Crystal & Space group & Functional & Result \\
\hline
YPd2Al3 & P6/mmm & r²SCAN & conventional cell volume (6 atoms) 104.7 Å³; volume per atom 17.45 Å³ \\
tetragonal SrMo2Ge2C & P4/mmm & r²SCAN & conventional cell volume (Z = 1) 103.4 Å³; volume per atom 17.24 Å³ \\
cubic NaSrZnBi & F-43m & HSEsol & conventional cell volume (Z = 4) 463.3 Å³ \\
Cu2CdGeSeTe3 & Cm & GGA-PBEsol & conventional cell volume (Z = 2) 424.5 Å³; volume per atom 26.53 Å³ \\
rhombohedral TaCu & R-3m & r²SCAN & conventional cell volume (hexagonal axes, Z = 3) 92.24 Å³ \\
monoclinic Mn2OsO6 & C2 & r²SCAN & conventional cell volume 181.4 Å³; number of formula units Z 2 \\
orthorhombic Nb4W2Si3Ge & Imma & PET-MAD-S 1.6 (machine-learned potential) & conventional cell volume (40 atoms) 616.4 Å³; volume per atom 15.41 Å³ \\
orthorhombic HfZr3O8 & C222 & MACE-MPA-0+D3(BJ) (machine-learned potential) & conventional cell volume 350.4 Å³; number of formula units Z 2 \\